We ran r2SCAN on CsC4O3N2H4I in P-1 and found that its C11 is 15.6 GPa, its C12 is 7.0 GPa, its C13 is 5.5 GPa, its C22 is 24.2 GPa, its C23 is 11.3 GPa and its C33 is 30.7 GPa.
We ran r2SCAN on Se₈₂Ge₁₃Sb₅ glass (remark: a learned potential made the glass) and found that its static relative permittivity ε_r is 9.492.
We ran r2SCAN on tetragonal Tm₂Os₃Ga₁₀ in P4/mbm, no. 127 and found that its absorptive part of the interband relative permittivity at 0.5 eV is 43, its absorptive part of the interband relative permittivity at 0.75 eV is 20, its absorptive part of the interband relative permittivity at 1 eV is 19, its absorptive part of the interband relative permittivity at 1.25 eV is 23, its absorptive part of the interband relative permittivity at 1.5 eV is 16 and its absorptive part of the interband relative permittivity at 2 eV is 16.
When tetragonal CsLaSn₂O₆ in P4/mmm, no. 123 (uniaxial ε_[001] = -1.5%, ε_⊥ = 0) is calculated with r2SCAN (remark: doubtful), the direction-averaged hole mass m_h (harmonic mean) is 2.014 m_e.